Compound & Space group & Method & Result \\
\hline
Mn₂HS & Cmcm, #63 & r²SCAN & unit cell volume 225.8 Å³; number of atoms in the cell 16 \\
Sr₃OTe₂ & P3̄m1, #164 & PBEsol & unit-cell volume (6 atoms) 171.2 Å³ \\
InAsS₄ & I4̄, #82 & PBEsol & cell volume 300.7 Å³; number of formula units Z 2 \\
Al₂Ca₃Se₆ & R3, #146 & PET-OMat-S (machine-learned potential) & volume of the conventional unit cell (hexagonal axes) 974.7 Å³; number of formula units Z 3 \\
AlSc₄SeS₂ & P2/m, #10 & HISS & volume of the conventional unit cell 154.4 Å³; number of formula units Z 1 \\
Zn₂CdBa & R3m, #160 & HISS & unit-cell volume (hexagonal axes) 333.6 Å³; number of formula units Z 3 \\
FeB-type hafnium monosilicide & - & HSEsol & unit-cell volume (Z = 4) 133.2 Å³; volume per atom 16.65 Å³ \\
Sc₂Bi₂Se₃Te₃ & Cm, #8 & PBE+D3(BJ) & unit cell volume 570.6 Å³; number of formula units Z 2 \\
CsKAgP & P21/m & r2SCAN+rVV10 & unit-cell volume (Z = 2) 245.0 Å³ \\
Pb₂NaKO₃ & R32, #155 & r²SCAN & unit cell volume (hexagonal axes, 21 atoms) 425.5 Å³ \\
NaBiS2 & I41/amd & MACE-MPA-0 (machine-learned potential) & unit cell volume 384.2 Å³; number of formula units Z 4 \\
HfN & P63/mmc & PBEsol & conventional cell volume (4 atoms) 45.75 Å³; volume per atom 11.44 Å³ \\
Cs2VF5 & Pnma & r2SCAN+U & volume of the unit cell (32 atoms) 598.4 Å³ \\
Ho2NiGe6 & Amm2 & r²SCAN & unit cell volume 338.8 Å³; number of atoms in the cell 18 \\
PbSi₃ & C2/m, #12 & r²SCAN & volume of the conventional unit cell (16 atoms) 389.4 Å³ \\
C₆H₁₅N₃O₇ & P2₁, #4 & rVV10 & unit cell volume 528.1 Å³; number of atoms in the cell 62; volume per atom 8.518 Å³ \\
V₂GeO₆ & C2/m, #12 & PBEsol & unit cell volume 181.9 Å³; number of formula units Z 2; volume per atom 10.11 Å³ \\
ordered Ge₀.₂₅Si₀.₇₅ & P2/m, #10 & r2SCAN+SOC & conventional cell volume (8 atoms) 165.8 Å³ \\
VWS₃Te & P3m1, #156 & PBE+D3(BJ) & unit cell volume 110.1 Å³; number of formula units Z 1 \\
GaNiAu₄ & Cmmm, #65 & PBEsol & unit cell volume (12 atoms) 186.0 Å³ \\
W₃Al & Immm, #71 & r²SCAN & unit cell volume (8 atoms) 124.7 Å³ \\
TiTaHfO₆ & Imm2, #44 & MACE-MPA-0 (machine-learned potential) & unit cell volume 185.9 Å³; number of atoms in the cell 18 \\
Ga₂Pt₈LaCa & P6/mmm, #191 & r²SCAN & unit cell volume 219.0 Å³; number of atoms in the cell 12 \\
zinc blende beryllium monoxide & - & HSE06 & unit cell volume 54.40 Å³; number of atoms in the cell 8 \\
Cs2SrCl4 & I4/mmm & HSE06 & volume of the unit cell (Z = 2) 561.8 Å³ \\
Sr₂Zn₂GeSn & P6̄m2, #187 & r²SCAN & volume of the unit cell 158.4 Å³; number of formula units Z 1 \\
ordered CdTe₀.₂₅Se₀.₇₅ & P4̄3m, #215 & PBEsol & cell volume (8 atoms) 237.5 Å³ \\
chalcopyrite copper indium ditelluride & - & PBEsol+D3 & cell volume (Z = 4) 470.3 Å³; volume per atom 29.39 Å³ \\
disodium disulfide (NaS) & I4/mmm, #139 & optB88-vdW & unit cell volume 231.0 Å³; number of atoms in the cell 8 \\
Nb₃LaO₉ & C2/m, #12 & HSE06 & cell volume V (52 atoms) 725.9 Å³; volume per atom 13.96 Å³ \\
α-quartz germanium(IV) oxide & - & LDA & conventional cell volume (Z = 3) 116.2 Å³ \\
LiScAgGa & I-4m2 & r²SCAN & unit cell volume (8 atoms) 131.7 Å³; volume per atom 16.46 Å³ \\